Computed values

Calculations on CaPdVO5 in P-1 with r²SCAN yield a hole mass mh at 18 degrees from [01−1] of 3.3 m0, a hole mass mh at 23 degrees from [011] of 3.9 m0 and a mh* (12° from a*) of 14 m0. Calculations on ordered ZnI1.5Br0.5 in Pmm2, no. 25 with r²SCAN+rVV10 yield an effective hole mass parallel to a of 0.40 m0, a hole effective mass along b of 10 m0 and a hole effective mass along [001] of 16 m0. Calculations on C14H17NO3 in P-1, no. 2 with r²SCAN+rVV10 yield a mh* (9° from a*) of 2.9 m0, a mh* (6° from b) of 5.3 m0 and a hole effective mass at 6 degrees from the direction perpendicular to the ab plane of 11 m0. Calculations on Ca5As2OS in Cmc2_1, no. 36 with r²SCAN yield an effective hole mass parallel to a of 0.16 m0 and a hole effective mass along [001] of 2.2 m0. Calculations on BaAlCl5 in C2/c, no. 15 with r²SCAN+rVV10 yield a mh* (14° from a*) of 6.2 m0, a mh at 14° to [001] of 18 m0 and a hole effective mass along b of 22 m0. With r²SCAN, we obtain for KRuIO6 in P312, no. 149 a mh (∥ ab) of 1.0 m0 and a hole effective mass along [001] of 26 m0. With r²SCAN+U+rVV10, we obtain for Cs2MoBrCl6 in P-1, no. 2 a hole mass mh at 5 degrees from [011] of 1.1 m0, a mh* (3° from a*) of 4.7 m0 and a hole mass mh at 8 degrees from [01−1] of 7.6 m0. Calculations on TlNpGeO5 in C2/c, no. 15 with r²SCAN yield a mh* (18° from a*) of 16 m0 and a hole effective mass along b of 30 m0.